Calculated properties

Within HSE06, an I-site vacancy (V_I) in Na2PbI4 in Cmmm, #65 (site 4g at 0.24 0 0) (remark: further charges may be stable) is found to have a transition level above valence band (+1/0) of 2.30 eV, a transition level below conduction band (+1/0) of 1.27 eV, a transition level above valence band (0/-1) of 2.53 eV and a transition level below conduction band (0/-1) of 1.04 eV. CuAuO2 in P63/mmc, #194 was studied in r2SCAN, where its width of hyperbolic range equals 0.00 eV and its mean interband ε2 from 800 to 2500 nm equals 15. Within r2SCAN, Ba4Hf3TiO12 in Amm2 (remark: without LO-TO splitting) is found to have a top optical phonon of 728 cm⁻¹. Within r2SCAN, MgAu5Al in P4/mmm, #123 is found to have a states at the Fermi level per eV per atom of its element (Au 5d) of 0.075 and a states at the Fermi level per eV per atom of its element (Al 3p) of 0.37. Ba3La4O9 in R-3, #148 was studied in SCAN+rVV10, where its hole mass (harmonic mean over directions) equals 1.941 m_e. Within MACE-MPA-0 (machine-learned potential), Sr2NiAl2Ga in P-6m2, #187 is found to have a lowest optical phonon at the zone centre (negative if imaginary) of 74.90 cm⁻¹. Fe5Pt in Cmmm, #65 was studied in r2SCAN, where its mean energy of a set of vacancies equals 1.68 eV. Within vdW-DF3-opt2, zinc-blende BeS in F-43m (+2% biaxial strain in the (001) plane, other dimensions held) is found to have an energy relative to the unstrained cell of 7.091 meV/atom and a mean in-plane stress, positive in tension of 4.125 GPa. The (101) surface of YIrSi in Pnma (ending in Y2Si over Ir) was studied in r2SCAN, where its surface energy equals 1.31 J/m². TlHoSe2 in R-3m, #166 was studied in r²SCAN+rVV10, where its elastic constant (C11) equals 85.7 GPa, its elastic constant (C12) equals 23.5 GPa, its elastic constant (C13) equals 31.2 GPa, its elastic constant (C33) equals 81.7 GPa, its elastic constant (C44) equals 31.1 GPa and its elastic constant (C14) equals 12.6 GPa. Ba2SrCaSe3S in P1, #1 was studied in HSE06, where its calculated band gap equals 2.84 eV. YSc4AlN6 in P-3m1, #164 was studied in r2SCAN, where its elastic Debye temperature equals 819.8 K.